Calculated properties

- ordered In$_{0.25}$Ga$_{0.75}$BO$_3$ in R32: GGA-PBEsol cell volume V (hexagonal axes, 60 atoms) 572.3 Å³
- CuCoZr$_4$ in I422: MACE-MPA-0 (machine-learned potential) cell volume V (Z = 2) 225.9 Å³
- MgIn2SnAs4 in I-42m: PBEsol+D3(BJ) cell volume V (16 atoms) 430.3 Å³
- AlLa$_3$C in Pm$\bar{3}$m: r²SCAN cell volume V (5 atoms) 142.2 Å³
- orthorhombic GeS$_2$ in Fdd2: GGA-PBEsol cell volume V (72 atoms) 1893 Å³
- AlPt$_4$Sc$_2$Ge in Amm2: MACE-MPA-0 (machine-learned potential) cell volume V (16 atoms) 269.2 Å³
- Ir$_3$S$_8$ in R$\bar{3}$: r²SCAN cell volume V (hexagonal axes, 33 atoms) 551.4 Å³
- PbMgSe$_2$ in R3m: HSE cell volume V (hexagonal axes, Z = 3) 298.5 Å³, volume per atom 24.88 Å³
- Pd$_2$CaSi$_2$ in Fmmm: GGA-PBEsol cell volume V (Z = 4) 341.6 Å³, volume per atom 17.08 Å³
- K$_6$Rb$_6$Cs$_2$Si$_4$Te$_3$F$_{24}$ in I4mm: r²SCAN cell volume V (Z = 2) 2013 Å³
- CsBAsO$_4$F in P2$_1$3: HSEsol cell volume V 494.1 Å³, number of atoms in the cell 32, volume per atom 15.44 Å³
- FeCu$_3$O$_6$ in Ibca: r²SCAN+U cell volume V (80 atoms) 802.4 Å³
- HfPdSi in Pnma: PET-MAD-S 1.6 (machine-learned potential) cell volume V (12 atoms) 192.3 Å³
- Mg5ZnO6 in C2/m: PBEsol+D3 cell volume V (24 atoms) 224.3 Å³
- Mg4Ga2Sn3 in P-1: r²SCAN cell volume V 204.0 Å³, number of atoms in the cell 9
- AlAgSe$_2$ in P$\bar{4}$m2: GGA-PBEsol cell volume V (4 atoms) 96.27 Å³